Lu2Zn6Th2O6S7 (space group P3m1), (11-22) surface
functional: r2SCAN meta-GGA
surface energy per unit area: 0.8 J m⁻²

Sr3Al2P4 (space group C2/c), (101) facet, top layer Al, then P
functional: r2SCAN meta-GGA
surface energy per unit area: 0.6 J m⁻²

Ca3PbSe4 (space group I4/mmm), (100) facet
functional: r2SCAN+rVV10
surface energy per unit area: 0.5 J m⁻²

Ba2P2Se6 (space group P21/c), (10-2) surface
functional: r2SCAN+rVV10
surface energy per unit area: 0.4 J m⁻²

La2SiO5 (space group P21/c), (10-1) surface, ending in O over O and La
functional: r2SCAN meta-GGA
surface energy per unit area: 0.7 J m⁻²

ordered Ba0.8Sr0.2Au (space group P4/mmm), (110) facet, 8.3-Å-thick slab
functional: HSE06 hybrid DFT
remark: doubtful: it includes the strain energy of another functional's geometry
surface energy per unit area: 0.5 J m⁻²

KGeVCl6 (space group P312), (11-20) facet, 13.0-Å-thick slab
functional: GGA-PBEsol
surface energy per unit area: 0.2 J m⁻²

MoOs4B5 (space group P-6m2), (10-11) facet
functional: r2SCAN meta-GGA
surface energy per unit area: 3.2 J m⁻²

Gd2NH (space group R-3m), (10-14) facet
functional: r2SCAN meta-GGA
surface energy per unit area: 0.9 J m⁻²

Lu5Pb3Ge (space group C2/m), (001) surface
functional: r2SCAN meta-GGA
surface energy per unit area: 1.1 J m⁻²

La3NiBi (space group Pnma), (101) facet, spin-unpolarized
functional: r2SCAN meta-GGA
surface energy per unit area: 0.8 J m⁻²

K15Ga7Al8O28(NH2)F3 (space group P1), (011) facet
functional: r2SCAN meta-GGA
remark: perhaps lowered by a distortion
surface energy per unit area: 0.9 J m⁻²

ZrVFe (space group Amm2), (001) facet
functional: r2SCAN meta-GGA
surface energy per unit area: 2.2 J m⁻²

K4AgCl5 (space group I4), (100) facet, 4.8-Å-thick slab
functional: PET-MAD-S 1.6 (machine-learned potential)
surface energy per unit area: 0.2 J m⁻²

TiTeSe (space group P21/m), (001) facet
functional: r2SCAN+D4
surface energy per unit area: 0.1 J m⁻²

LaTiGe3 (space group P63/mmc), (30-31) facet
functional: r2SCAN meta-GGA
surface energy per unit area: 1.3 J m⁻²